Calculated properties

| compound | space group | system | method | median energy of optical excitations [eV] | energy relative to the unstrained structure [meV/atom] | half-trace of the in-plane stress tensor (compression negative) [GPa] |
|---|---|---|---|---|---|---|
| gamma-Si3N4 | Fd-3m | -1.5% biaxial strain in the (111) plane | DFT (PBEsol) | 10.22 | 10.03 | -13.08 |